First-principles data

TaV3N4 [Pmm2] | GGA-PBEsol | unit cell volume: 71.98 Å³ | number of formula units Z: 1 | volume per atom: 8.997 Å³
NiCuSe2S2 [P2/m] | GGA-PBEsol | unit cell volume: 100.1 Å³ | number of atoms in the cell: 6 | volume per atom: 16.69 Å³
LaGdF6 [P-6m2] | r²SCAN | unit cell volume: 103.6 Å³ | number of atoms in the cell: 8 | volume per atom: 12.95 Å³
YNbO4 [P2/c] | r²SCAN | volume of the conventional unit cell: 146.6 Å³ | number of formula units Z: 2
CoAu2InSn [P3m1] | SevenNet-l3i5 (machine-learned potential) | unit cell volume: 103.3 Å³ | number of formula units Z: 1 | volume per atom: 20.67 Å³
NaYMn6O8 [R3] | PBE+U | unit cell volume (hexagonal axes): 620.6 Å³ | number of atoms in the cell: 48 | volume per atom: 12.93 Å³
PtBe4Al [P63mc] | r²SCAN | unit cell volume: 118.4 Å³ | number of formula units Z: 2
Ca2AlNbO6 [Fm-3m] | r²SCAN | conventional cell volume: 450.8 Å³ | number of atoms in the cell: 40
La3NiN3 [P4/mmm] | vdW-DF-C09 | unit-cell volume: 120.3 Å³ | number of formula units Z: 1
Cs3RbBr4F4 [Amm2] | PET-MAD-S 1.6 (machine-learned potential) | cell volume V: 721.8 Å³ | number of formula units Z: 2
YWN2 [Pnma] | GGA-PBEsol | unit cell volume: 187.2 Å³ | number of formula units Z: 4
Nb2CN [Pmmn] | GGA-PBEsol | unit cell volume (Z = 2): 86.24 Å³
CdI2-type GeI2 [P-3m1] | r2SCAN+D4 | unit cell volume (3 atoms): 108.7 Å³ | volume per atom: 36.23 Å³
Cu2HgSiSTeSe2 [Cm] | GGA-PBEsol | volume of the unit cell: 358.0 Å³ | number of atoms in the cell: 16 | volume per atom: 22.37 Å³
SrCaIr2Al6 [Amm2] | GGA-PBEsol | unit cell volume: 395.7 Å³ | number of formula units Z: 2
MgNb2Co2 [P4/mbm] | r²SCAN | conventional cell volume: 151.9 Å³ | number of formula units Z: 2
ordered GaAs0.25Sb0.75 [Pmm2] | r²SCAN | unit cell volume (8 atoms): 217.8 Å³ | volume per atom: 27.23 Å³
Li2Ca3Br8 [Cmce] | r2SCAN+rVV10 | unit cell volume: 1553 Å³ | number of atoms in the cell: 52
TiV2Ni4Pt3 [C2/m] | r²SCAN | unit cell volume (Z = 2): 258.4 Å³ | volume per atom: 12.92 Å³
rock-salt GaAs [Fm-3m] | r²SCAN | unit cell volume (8 atoms): 151.4 Å³
VSn2Se6 [R-3] | HSE06+D3(BJ) (remark: not the ground state; doubtful) | cell volume V (hexagonal axes, Z = 3): 611.0 Å³
SrTa4O11 [P6322] | HSE | unit cell volume: 417.6 Å³ | number of formula units Z: 2
HfTaNbWSi2 [Cm] | r2SCAN+D3(BJ)-ATM | volume of the unit cell (Z = 2): 192.6 Å³
Al2Te3 [I41md] | r²SCAN | volume of the unit cell: 717.8 Å³ | number of formula units Z: 4 | volume per atom: 35.89 Å³
TiNbSi4 [F222] | GGA-PBE | unit cell volume: 347.8 Å³ | number of formula units Z: 4
ThCu2As2 [P-3m1] | r²SCAN | unit-cell volume: 98.80 Å³ | number of atoms in the cell: 5
PbMgF6 [R-3] | r²SCAN | volume of the unit cell (hexagonal axes): 329.3 Å³ | number of formula units Z: 3 | volume per atom: 13.72 Å³
Sr2La2MgTi3O12 [P1] | HSE | unit cell volume: 239.8 Å³ | number of formula units Z: 1
Co6CuSn4 [R-3m] | GGA-PBE | volume of the conventional unit cell (hexagonal axes, 33 atoms): 493.0 Å³
ZrSiC2 [P3m1] | GGA-PBEsol | unit-cell volume (12 atoms): 157.5 Å³
LuInN2 [P3m1] | DFT-LDA | unit cell volume (Z = 1): 61.55 Å³
Ba2ThSe4 [Pbam] | r2SCAN+rVV10 | unit cell volume: 474.2 Å³ | number of atoms in the cell: 14 | volume per atom: 33.87 Å³